| Crystal | Space group | Theory | Magnetic moment [μB/formula unit] |
|---|---|---|---|
| Y2PaRu2 | Fdd2, No. 43 | DFT (r2SCAN) | 0.00 |
| Fe2RhI8 | Cm | r2SCAN+U+rVV10 | 0.00 |
| TlPb2Sb | P4/nmm | DFT (r2SCAN) | 0.00 |
| Ti4MnAl8 | Cmmm, No. 65 | DFT (r2SCAN) | 1.91 |